Simulation summary

Task: estimate the GGA-PBEsol result for CaMgTi2O6 in I-42m.
Answer: conventional cell volume (20 atoms) 212.6 Å³

Q: What does MS1 give for Zn2SSe in C2?
A: The unit cell volume is 170.6 Å³ and the number of formula units Z is 2.

Task: estimate the GGA-PBEsol result for D019 WIr3 in P6_3/mmc.
Answer: cell volume (8 atoms) 114.3 Å³ and volume per atom 14.29 Å³

Task: estimate the r²SCAN result for Li2TiSe3 in Imm2.
Answer: unit-cell volume (12 atoms) 294.7 Å³